First-principles data

## Cs<sub>2</sub>F<sub>6</sub>Pt (P-3m1)
r²SCAN results
Fröhlich coupling constant α for electrons: 12.9
average longitudinal optical (LO) phonon energy: 21 meV

## Br<sub>6</sub>KNpV (P-31c)
r2SCAN+U+rVV10 results
E<sub>f</sub>: -1.7 eV/atom

## GePdZr (P2<sub>1</sub>/m), (010)-oriented surface, film thickness 3.9 Å
HSE results
remark: doubtful: this k-mesh is coarse for a metal
valence band maximum below the vacuum level: 4.7 eV

## TbRhZn (Pnma)
r²SCAN results
density of states at the Fermi energy: 0.44 per eV per atom

## HfO<sub>9</sub>Si<sub>3</sub>Sr (P-6c2)
r²SCAN results
E<sub>f</sub>: -3.3 eV/atom

## P63/mmc Nb4AlC3(0001) on Fm-3m LaH2(111)
r2SCAN+rVV10 results
interface separation energy: 2.34 J/m²
shortest interatomic distance across the interface: 1.99 Å
Φ(Nb<sub>4</sub>AlC<sub>3</sub>) − Φ(LaH<sub>2</sub>): 2.09 eV

## Cl<sub>8</sub>KTl<sub>2</sub>W (P2/m)
r2SCAN+U+rVV10 shifted to the HSE06 gap results
long-wavelength refractive index: 2.25
electronic contribution to the dielectric constant: 5.07
n at 589 nm: 1.73
optical anisotropy Δn in the long-wavelength limit: 0.561
589 nm birefringence: 0.685
photon energy at which the direct absorption coefficient reaches 1 μm⁻¹: 1.38 eV

## Hf2Pt2SSe7 (P3m1)
rev-vdW-DF2 results
calculated band-gap energy: 0.0 eV

## Sm2Sn2O7 (Fd-3m), (111) surface
r²SCAN results
remark: may be polar
specific surface energy: 1.7 J/m²

## MgTa/hafnium oxide interface
r2SCAN with HSE06 band edges results
remark: a learned potential made the glass; doubtful
Schottky barrier to the valence band: 4.63 eV

## scheelite-type IKO<sub>4</sub>
RPBE results
E<sub>f</sub>: -0.6 eV/atom
observed: formation enthalpy = -460.7 kJ/mol (298 K)

## CoH<sub>3</sub>Sc (Cmcm), neutral interstitial H, 40-atom supercell, referenced to the pure elements
MACE-MPA-0 (machine-learned potential) results
formation enthalpy: -0.2 eV

## Ba2Sc2O5 (P4/mmm), Y substituting for Sc, 1 in 8
HSE results
calculated largest spacing between adjacent energy levels near the Fermi level: 3.056 eV
calculated gap between the highest occupied and lowest unoccupied levels: 3.056 eV

## Ca<sub>4</sub>Pd<sub>3</sub> (C2/m)
r²SCAN results
minimum calcium–palladium bond distance d<sub>min</sub>: 2.89 Å

## B<sub>2</sub>CuO<sub>16</sub>S<sub>4</sub> (P-1)
r²SCAN results
bulk modulus B<sub>0</sub>: 31 GPa

## PSe<sub>4</sub>Y (P-1), at p = 1.5 GPa
MACE-MPA-0+D3(BJ) (machine-learned potential) results
frequency of the lowest Γ-point optical mode (negative values denote imaginary frequencies): 37.32 cm-1

## F<sub>12</sub>NiP<sub>2</sub> (P-1)
r2SCAN+U+rVV10 results
G: 21.7 GPa
E: 53.0 GPa
Poisson's ratio σ: 0.22
calculated density: 3.59 g/cm³
bulk modulus (K): 29.6 GPa
A^U: 0.90

## P<sub>5</sub>Tm (P2<sub>1</sub>/m)
r2SCAN shifted to the HSE06 gap results
RI at 589 nm (along c): 3.53
index of refraction along b at a wavelength of 589 nm: 3.81
refractive index along a* (λ = 589 nm): 3.96

## CuNi<sub>4</sub>Pd<sub>5</sub> (P4/m)
r²SCAN results
V/N: 13 Å³ per atom

## NaLiFeCl4 (Imma)
r2SCAN+U results
E<sub>f</sub>: -1.7 eV/atom

## Cr<sub>5</sub>Ir<sub>6</sub>Si (Immm)
r²SCAN results
average net Bader charge per Cr atom: 1.00 e
average net Bader charge per Ir atom: -1.03 e
average net Bader charge per Si atom: 1.20 e

## β-Ba<sub>2</sub>TiO<sub>4</sub>(010) on top of cubic hafnium oxide (111)
r2SCAN+rVV10 results
interface separation energy: 0.85 J/m²
shortest interatomic distance across the interface: 1.98 Å
interface dipole: -1.70 eV

## Sb<sub>2</sub>Sn<sub>3</sub>Te (Fddd)
r2SCAN+rVV10 results
Sn 5s partial density of states at the Fermi level per eV per Sn atom: 0.16
Sn 5p partial density of states at the Fermi level per eV per Sn atom: 0.25
Sb 5s partial density of states at the Fermi level per eV per Sb atom: 0.027
Sb 5p partial density of states at the Fermi level per eV per Sb atom: 0.47
Te 5s partial density of states at the Fermi level per eV per Te atom: 0.019
Te 5p partial density of states at the Fermi level per eV per Te atom: 0.43

## monoclinic ZrO2 (P21/c), Si on Zr's site next to Ti on Zr's site
HSE results
remark: some electrons of Si_Zr–Ti_Zr(-3) may be the host's own; some electrons of Si_Zr(-2) may be the host's own
binding energy of the complex (isolated defects minus complex) for Si<sub>Zr</sub><sup>2-</sup> + Ti<sub>Zr</sub><sup>-</sup> -> (Si<sub>Zr</sub>-Ti<sub>Zr</sub>)<sup>3-</sup>: -0.06 eV